Computed values

Q: What does r2SCAN with HSE06 band edges give for AlCa deposited on Al$_{2}$O$_{3}$ (remark: a learned potential made the glass; doubtful)?
A: The p-type Schottky barrier is 5.15 eV.

Q: What does r2SCAN with HSE06 band edges give for crystalline Ir$_{3}$Ru deposited on Al$_{2}$O$_{3}$ (remark: a learned potential made the glass; doubtful)?
A: The p-type Schottky barrier is 3.301 eV.

Task: estimate the r2SCAN with HSE06 band edges result for crystalline HfAlN$_{2}$ deposited on HfO$_{2}$ (remark: a learned potential made the glass; doubtful).
Answer: p-type Schottky barrier 4.594 eV

Task: estimate the r2SCAN with HSE06 band edges result for crystalline Cu on amorphous ZrO2 with 4.5 O/nm² between them (remark: a learned potential made the glass; doubtful).
Answer: p-type Schottky barrier 2.372 eV

Q: What does r2SCAN+rVV10 with HSE06 band edges give for a PtSi(100) contact on PbBrF(001) (remark: this method failed a lab check: a barrier's change between two metals on one substrate)?
A: The p-type Schottky barrier is 2.37 eV.

Task: estimate the r2SCAN with HSE06 band edges result for crystalline Rh$_{3}$Hf deposited on HfO$_{2}$, with 7 O/nm² at the interface (remark: a learned potential made the glass; doubtful).
Answer: p-type Schottky barrier 3.031 eV

Task: estimate the r2SCAN with HSE06 band edges result for Hf/In$_{2}$AsP(110) (remark: this method failed a lab check: a barrier's change between two contacts on one III–V crystal; this method failed a lab check: a barrier's change between two nitrides or other such compounds on Si or Ge).
Answer: p-type Schottky barrier 0.76 eV

Q: What does r2SCAN with hybrid band edges give for amorphous Si0.8Ta0.2O2.1 on GaN (remark: a learned potential made the glass)?
A: The VBO (hole barrier) is 2.208 eV.

Task: estimate the r2SCAN with HSE06 band edges result for crystalline MoWC$_{2}$ deposited on HfO$_{2}$, with 2 O/nm² at the interface (remark: a learned potential made the glass; doubtful).
Answer: p-type Schottky barrier 3.147 eV

Task: estimate the r2SCAN with HSE06 band edges result for Sb3Hf on amorphous HfO2 (remark: a learned potential made the glass; doubtful).
Answer: p-type Schottky barrier 3.68 eV

Task: estimate the r2SCAN with HSE06 band edges result for crystalline PtTc deposited on Al$_{2}$O$_{3}$, with 7 O/nm² at the interface (remark: a learned potential made the glass; doubtful).
Answer: p-type Schottky barrier 2.35 eV

Q: What does r2SCAN with hybrid band edges give for amorphous Zr0.9Dy0.1O1.95 on 4H-SiC (remark: a learned potential made the glass; 4f levels left out)?
A: The VBO (hole barrier) is 2.035 eV.

Task: estimate the r2SCAN with hybrid band edges result for Zn$_{0.9}$Si$_{0.1}$O$_{1.1}$ on a GaN substrate (remark: a learned potential made the glass).
Answer: VBO (hole barrier) 0.625 eV

Task: estimate the r2SCAN with HSE06 band edges result for Ti3Ba on amorphous HfO2 (remark: a learned potential made the glass; doubtful).
Answer: p-type Schottky barrier 4.576 eV

Task: estimate the r2SCAN with HSE06 band edges result for Cu$_{3}$Sc deposited on HfO$_{2}$ (remark: a learned potential made the glass; doubtful).
Answer: p-type Schottky barrier 4.28 eV

Q: What does r2SCAN with hybrid band edges give for amorphous Y2O3 on GaN (remark: a learned potential made the glass)?
A: The VBO (hole barrier) is 0.878 eV.

Q: What does r2SCAN with HSE06 band edges give for Co3Ir on amorphous HfO2 (remark: a learned potential made the glass; doubtful)?
A: The p-type Schottky barrier is 3.52 eV.

Q: What does r2SCAN with HSE06 band edges give for Nb$_{3}$Ir deposited on Al$_{2}$O$_{3}$ (remark: a learned potential made the glass; doubtful)?
A: The p-type Schottky barrier is 4.343 eV.

Task: estimate the r2SCAN with HSE06 band edges result for Co$_{3}$Nb deposited on ZrO$_{2}$ (remark: a learned potential made the glass; doubtful).
Answer: p-type Schottky barrier 3.676 eV

Task: estimate the r2SCAN+rVV10 with HSE06 band edges result for monolayer BiOI on Ru(10-10) (remark: this method failed a lab check: a barrier's change between two contacts, against spectra).
Answer: p-type Schottky barrier 2.48 eV

Task: estimate the r2SCAN with hybrid band edges result for Ta$_{0.6}$Si$_{0.4}$O$_{2.3}$ on a 4H-SiC substrate (remark: a learned potential made the glass).
Answer: VBO (hole barrier) 2.39 eV

Task: estimate the r2SCAN with HSE06 band edges result for largely disordered Al$_{3}$Pt deposited on HfO$_{2}$, with 4.5 O/nm² at the interface (remark: a learned potential made the glass; doubtful).
Answer: p-type Schottky barrier 4.491 eV

Q: What does r2SCAN with HSE06 band edges give for Tc$_{3}$Ir deposited on ZrO$_{2}$ (remark: a learned potential made the glass; doubtful)?
A: The p-type Schottky barrier is 3.488 eV.

Q: What does r2SCAN with HSE06 band edges give for crystalline Zr$_{3}$WN$_{4}$ deposited on HfSiO$_{4}$, with 2 O/nm² at the interface (remark: a learned potential made the glass; doubtful)?
A: The p-type Schottky barrier is 4.462 eV.

Q: What does r2SCAN with hybrid band edges give for Er$_{0.5}$Ta$_{0.5}$O$_{1.71}$N$_{0.19}$ on a 4H-SiC substrate (remark: a learned potential made the glass; 4f levels left out)?
A: The VBO (hole barrier) is 1.77 eV.

Task: estimate the r2SCAN with HSE06 band edges result for crystalline AgNb deposited on Al$_{2}$O$_{3}$, with 4.5 O/nm² at the interface (remark: a learned potential made the glass; doubtful).
Answer: p-type Schottky barrier 4.196 eV

Task: estimate the r2SCAN with HSE06 band edges result for CoSc deposited on HfO$_{2}$ (remark: a learned potential made the glass; doubtful).
Answer: p-type Schottky barrier 4.50 eV

Task: estimate the r2SCAN with HSE06 band edges result for crystalline Nb$_{3}$ZrN$_{4}$ deposited on HfO$_{2}$, with 7 O/nm² at the interface (remark: a learned potential made the glass; doubtful).
Answer: p-type Schottky barrier 2.995 eV

Q: What does r2SCAN with hybrid band edges give for amorphous Si0.9Al0.1O1.95 on 4H-SiC (remark: a learned potential made the glass)?
A: The VBO (hole barrier) is 3.361 eV.

Q: What does r2SCAN with HSE06 band edges give for W$_{3}$V deposited on SiO$_{2}$ (remark: a learned potential made the glass; doubtful)?
A: The p-type Schottky barrier is 5.187 eV.

Task: estimate the r2SCAN with HSE06 band edges result for crystalline MoZrN$_{2}$ deposited on ZrO$_{2}$, with 4.5 O/nm² at the interface (remark: a learned potential made the glass; doubtful).
Answer: p-type Schottky barrier 3.313 eV

Task: estimate the r2SCAN with hybrid band edges result for Mg$_{0.5}$P$_{0.5}$O$_{1.07}$N$_{0.46}$ on a GaN substrate (remark: a learned potential made the glass).
Answer: VBO (hole barrier) 0.432 eV